When Na2Ti(BO3)2 (space group C2/m) is calculated with DFT-r2SCAN, the hole effective mass along [010] is 1.5 m_0, the hole effective mass at 6° from the a axis is 2.1 m_0 and the hole effective mass at 6° from the normal to the ab plane is 17 m_0. When CsK2RhCl6 (space group Pmmn) is calculated with r²SCAN+rVV10, the shortest Rh–Cl distance is 2.34 angstrom, the shortest K–Cl distance is 3.07 angstrom and the shortest Cs–Cl distance is 3.33 angstrom. When alpha-NSe (at 1 GPa) is calculated with rev-vdW-DF2, the calculated minimum direct band gap is 1.454 eV. When ScNi6Sn6 (space group P6/mmm) is calculated with DFT-r2SCAN, the spectral position of the reflectivity minimum is 390 nm and the R_min at the reflectivity dip is 45 %. When a barium vacancy (V(Ba)) in Ba4La3F17 (space group P1) (Wyckoff position 1a (0.04, 0.63, 0.79)) is calculated with DFT-HSE06, the double acceptor level (−/2−) above Ev is 1.34 eV and the double acceptor level (−/2−) below Ec is 6.93 eV. We ran r²SCAN+rVV10 on MgZn2Br6·6H2O (space group Immm) and found that its C44 is 1.6 GPa, its C55 is 2.9 GPa and its C66 is 0.9 GPa. When GaSe (space group P63/mmc) is calculated with HSE06+D3(BJ), the density of states within about 0.2 eV of the Fermi energy is 0.290 states/eV per atom and the avg. Fermi velocity vF is 8.613 10⁵ m/s. When ZrB8 (space group P-3m1) is calculated with DFT-r2SCAN, the net spin moment is 0.00 μB per atom. When TiTa6Mo2 (space group C2/m) is calculated with DFT-r2SCAN, the unscreened Drude ħω_p is 5.28 eV, the unscreened plasma energy (minimum over polarisation directions) is 3.99 eV, the lowest plasmon frequency is 14.48 eV, the Q_LSP (−ε′/ε″) at 633 nm is 0.12, the absorptance averaged over the solar spectrum in the opaque limit is 36 % and the visible transmittance T_vis at a film thickness of 10 nm is 25 %. We ran DFT-HSE06 on Hf2Co7 (space group C2/m) (remark: doubtful: it relaxed to a cell whose proportions differ from the given one's by over 8%) and found that its calculated band gap is 0.00 eV. We ran DFT-r2SCAN on AgScV2O7 (space group C2) (T = 300 K) and found that its median phonon MFP for thermal transport is 1.8 nm, its κ-weighted median phonon speed is 2.0 km/s and its median τph (heat carriers) is 0.94 ps. We ran DFT-r2SCAN on Ba2Al3Si (space group Pmm2) and found that its net spin moment is 0.00 μB per atom. When Tb4N2Se3 (space group C2/m) is calculated with DFT-r2SCAN, the B0 is 74 GPa. When TaPt2 (space group Immm) (sheared by +1.2% between the [100] and [010] axes) is calculated with TPSS, the density of states within about 0.2 eV of the Fermi energy is 0.521 states/eV per atom and the avg. Fermi velocity vF is 6.075 10⁵ m/s. When a cubic lead sulfide (100)/tetragonal AlInAs2(001) [zincblende (100)] heterostructure is calculated with r²SCAN+rVV10 with HSE06 band edges, the hole barrier from PbS into AlInAs2 is 0.0874 eV. We ran DFT-r2SCAN on the TiPt3/germanium(110) interface and found that its areal energy density of the interface is 0.49 J/m^2. When CaAu8Sb3 (space group P1) is calculated with DFT-r2SCAN, the average net Bader charge per Ca atom is 1.48 e, the average net Bader charge per Au atom is -0.33 e and the average net Bader charge per Sb atom is 0.39 e. When Zr6CrIn2 (space group P-62m) is calculated with DFT-r2SCAN, the shortest Zr–Cr distance is 2.72 angstrom and the shortest Zr–In distance is 3.09 angstrom. When the Cu host with Bi solute at T = 550 K is calculated with DFT-r2SCAN, the ΔG_seg (bulk → GB) is -1.05 eV, the segregation energy at the most favourable site is -1.52 eV and the volume change per dissolved impurity atom is 16.3 Å³. When LiTa3O8 (space group P21/c) (at 600 K) is calculated with DFT-r2SCAN, the κL along a in a single 100 nm grain is 1.7 W/m-K, the lattice contribution to the thermal conductivity along b within one grain of size 100 nm is 2.1 W/m-K and the lattice thermal conductivity κL of an individual 100 nm crystallite along the c axis is 1.5 W/m-K. We ran DFT-r2SCAN on the (100) surface plane of La5Ir2 (space group C2/c) (top layer La, then Ir) and found that its isotropic surface stress f (tensile positive) is 0.8 N/m. We ran r²SCAN+DMFT at 600 K with a fixed double counting on ScMnSi (space group Pnma) (double counting: fixed, kelvin: 600) and found that its magnetic-ion character at the poorer band edge in DMFT, set to 0 if gapless or if a wide band determines the gap is 0.00 %. When F-43m GaSb(110) on I-42d AgAlTe2(110), fit 3 is calculated with r²SCAN+rVV10 with dielectric-dependent hybrid r²SCAN band edges (remark: this method missed its lab check), the hole barrier from GaSb into AgAlTe2 is 0.97 eV and the electron barrier from AgAlTe2 into GaSb is -0.74 eV. We ran HISS on neutral gold on the zirconium site (Au(Zr)) (14-fold site) in Zr3AuC (space group Cmcm) (supercell of 30 atoms) and found that its density of states within about 0.4 eV of the Fermi energy is 0.461 states/eV per atom.